DFT results

We ran r2SCAN+rVV10 on Cs2Tl3InBr6 [C2/m] and found that its In NQCC (absolute value) is 39.4 MHz and its position of the highest-frequency peak in the indium NQR spectrum is 6.55 MHz. When AlSbSe3 [Cmc2_1] is calculated with r2SCAN+rVV10, the Sb NQCC (absolute value) is 41.4 MHz and the position of the highest-frequency peak in the antimony NQR spectrum is 11.3 MHz. We ran r²SCAN on Nb2ZnIn [I4/mmm] and found that its Zn NQCC (absolute value) is 18.5 MHz, its position of the highest-frequency peak in the zinc NQR spectrum is 5.55 MHz, its V_zz at the In nucleus is -15.0 ×10²¹ V/m², its electric field gradient asymmetry η at the indium nucleus is 0.00, its In NQCC (absolute value) is 280 MHz and its position of the highest-frequency peak in the indium NQR spectrum is 46.7 MHz. We ran r²SCAN on NbMnRu2 [P4/mmm] and found that its Mn NQCC (absolute value) is 8.06 MHz, its position of the highest-frequency peak in the manganese NQR spectrum is 2.41 MHz, its V_zz at the Ru nucleus is -5.32 ×10²¹ V/m², its electric field gradient asymmetry η at the ruthenium nucleus is 0.08, its Ru NQCC (absolute value) is 59.2 MHz and its position of the highest-frequency peak in the ruthenium NQR spectrum is 17.7 MHz. When LuHCl2 [P6_3/mmc] is calculated with r2SCAN+rVV10, the H NQCC (absolute value) is 0.044 MHz, the position of the highest-frequency peak in the hydrogen NQR spectrum is 0.033 MHz, the V_zz at the Cl nucleus is 1.06 ×10²¹ V/m², the electric field gradient asymmetry η at the chlorine nucleus is 0.00, the Cl NQCC (absolute value) is 2.10 MHz and the position of the highest-frequency peak in the chlorine NQR spectrum is 1.05 MHz. We ran r2SCAN+U on KCe2NbO6 [C2/m] and found that its Nb NQCC (absolute value) is 67.7 MHz and its position of the highest-frequency peak in the niobium NQR spectrum is 11.3 MHz. When Cs2UOBr5 [I4mm] is calculated with r2SCAN+U, the O NQCC (absolute value) is 0.114 MHz and the position of the highest-frequency peak in the oxygen NQR spectrum is 0.034 MHz. When K2Ca(TeO3)2 [R-3m] is calculated with r²SCAN, the Ca NQCC (absolute value) is 1.74 MHz, the position of the highest-frequency peak in the calcium NQR spectrum is 0.373 MHz, the V_zz at the Te nucleus is -38.5 ×10²¹ V/m², the electric field gradient asymmetry η at the tellurium nucleus is 0.00, the V_zz at the O nucleus is 10.3 ×10²¹ V/m² and the electric field gradient asymmetry η at the oxygen nucleus is 0.17. We ran r²SCAN on CsTaNiS3 [P21/m] and found that its Ni NQCC (absolute value) is 9.08 MHz, its position of the highest-frequency peak in the nickel NQR spectrum is 4.74 MHz, its V_zz at the Ta nucleus is -14.4 ×10²¹ V/m², its electric field gradient asymmetry η at the tantalum nucleus is 0.46, its Ta NQCC (absolute value) is 1106 MHz and its position of the highest-frequency peak in the tantalum NQR spectrum is 232 MHz. When ScRuRh2B [P4/mmm] is calculated with r²SCAN, the Ru NQCC (absolute value) is 108 MHz, the position of the highest-frequency peak in the ruthenium NQR spectrum is 32.3 MHz, the V_zz at the Rh nucleus is 5.30 ×10²¹ V/m², the electric field gradient asymmetry η at the rhodium nucleus is 0.62, the V_zz at the B nucleus is -0.18 ×10²¹ V/m² and the electric field gradient asymmetry η at the boron nucleus is 0.00. We ran r2SCAN+rVV10 on C2H6CsNO4S2 [P2_1/c] and found that its N NQCC (absolute value) is 4.15 MHz and its position of the highest-frequency peak in the nitrogen NQR spectrum is 3.79 MHz. We ran r2SCAN+rVV10 on C20H19NO4S [P1] and found that its S NQCC (absolute value) is 47.1 MHz and its position of the highest-frequency peak in the sulfur NQR spectrum is 24.7 MHz. We ran r2SCAN+rVV10 on HfI2Cl2 [P2/c] and found that its I NQCC (absolute value) is 304 MHz, its position of the highest-frequency peak in the iodine NQR spectrum is 87.2 MHz, its V_zz at the Cl nucleus is -7.15 ×10²¹ V/m², its electric field gradient asymmetry η at the chlorine nucleus is 0.66, its Cl NQCC (absolute value) is 14.1 MHz and its position of the highest-frequency peak in the chlorine NQR spectrum is 7.55 MHz. When Gd2Mo2O7 [I41/a] is calculated with r2SCAN+U, the Mo NQCC (absolute value) is 6.06 MHz and the position of the highest-frequency peak in the molybdenum NQR spectrum is 1.71 MHz. We ran r²SCAN on Ba2Cu2Al [Immm] and found that its Cu NQCC (absolute value) is 18.9 MHz, its position of the highest-frequency peak in the copper NQR spectrum is 10.1 MHz, its V_zz at the Al nucleus is 1.53 ×10²¹ V/m², its electric field gradient asymmetry η at the aluminum nucleus is 0.83, its Al NQCC (absolute value) is 5.43 MHz and its position of the highest-frequency peak in the aluminum NQR spectrum is 1.48 MHz. When In2Nb3Se4S2 [P-6m2] is calculated with r2SCAN+rVV10, the S NQCC (absolute value) is 1.34 MHz and the position of the highest-frequency peak in the sulfur NQR spectrum is 0.671 MHz. When BaMg2AgGe [I4mm] is calculated with r²SCAN, the Mg NQCC (absolute value) is 3.90 MHz, the position of the highest-frequency peak in the magnesium NQR spectrum is 1.07 MHz, the V_zz at the Ag nucleus is -7.99 ×10²¹ V/m², the electric field gradient asymmetry η at the silver nucleus is 0.00, the V_zz at the Ge nucleus is 7.21 ×10²¹ V/m² and the electric field gradient asymmetry η at the germanium nucleus is 0.00. When CaIrZn [Imma] is calculated with r²SCAN, the Zn NQCC (absolute value) is 27.1 MHz and the position of the highest-frequency peak in the zinc NQR spectrum is 7.18 MHz. When Nd3MnGaS7 [P6_3] is calculated with r²SCAN, the Ga NQCC (absolute value) is 2.87 MHz and the position of the highest-frequency peak in the gallium NQR spectrum is 1.44 MHz. We ran r2SCAN+U on MgCoSi2O6 orthopyroxene and found that its Co NQCC (absolute value) is 91.0 MHz and its position of the highest-frequency peak in the cobalt NQR spectrum is 19.4 MHz. We ran r2SCAN+U+rVV10 on MoO(OH) [P21/m] and found that its H NQCC (absolute value) is 0.114 MHz and its position of the highest-frequency peak in the hydrogen NQR spectrum is 0.086 MHz. We ran r²SCAN on MnCu2Zn6 [C2/m] and found that its Cu NQCC (absolute value) is 3.12 MHz and its position of the highest-frequency peak in the copper NQR spectrum is 1.58 MHz. We ran r2SCAN+rVV10 on AuSb2Xe2F12 [P-1] and found that its Xe NQCC (absolute value) is 210 MHz and its position of the highest-frequency peak in the xenon NQR spectrum is 105 MHz. When Na4Sc3MoO8 [R-3m] is calculated with r2SCAN+U, the Mo NQCC (absolute value) is 0.983 MHz and the position of the highest-frequency peak in the molybdenum NQR spectrum is 0.295 MHz. When CaLaFeSnO6 [Pc] is calculated with r2SCAN+U, the La NQCC (absolute value) is 61.4 MHz, the position of the highest-frequency peak in the lanthanum NQR spectrum is 13.0 MHz, the V_zz at the Fe nucleus is 0.52 ×10²¹ V/m², the electric field gradient asymmetry η at the iron nucleus is 0.90, the V_zz at the Sn nucleus is 1.29 ×10²¹ V/m² and the electric field gradient asymmetry η at the tin nucleus is 0.92. We ran r²SCAN on PdGe4 [Ccce] and found that its Ge NQCC (absolute value) is 9.85 MHz and its position of the highest-frequency peak in the germanium NQR spectrum is 1.60 MHz. When Sr2Pd4InAs3 [P-4m2] is calculated with r²SCAN, the In NQCC (absolute value) is 198 MHz and the position of the highest-frequency peak in the indium NQR spectrum is 32.9 MHz. We ran r²SCAN on Ba2Pt6InGe [C2/m] and found that its In NQCC (absolute value) is 412 MHz, its position of the highest-frequency peak in the indium NQR spectrum is 68.5 MHz, its V_zz at the Ge nucleus is -9.10 ×10²¹ V/m², its electric field gradient asymmetry η at the germanium nucleus is 0.40, its Ge NQCC (absolute value) is 43.1 MHz and its position of the highest-frequency peak in the germanium NQR spectrum is 7.09 MHz. We ran r²SCAN on Ba8Pd2PtIn [P2/m] and found that its In NQCC (absolute value) is 160 MHz and its position of the highest-frequency peak in the indium NQR spectrum is 25.0 MHz. When Rb3NaNp3S8 [R-3m] is calculated with r2SCAN+rVV10, the Na NQCC (absolute value) is 1.04 MHz and the position of the highest-frequency peak in the sodium NQR spectrum is 0.519 MHz. We ran r²SCAN on HfNi4Zn8 [I4/mmm] and found that its Ni NQCC (absolute value) is 7.28 MHz and its position of the highest-frequency peak in the nickel NQR spectrum is 3.72 MHz. We ran r²SCAN on Ca2Rh3PdGa4 [P-4m2] and found that its Pd NQCC (absolute value) is 155 MHz and its position of the highest-frequency peak in the palladium NQR spectrum is 46.4 MHz.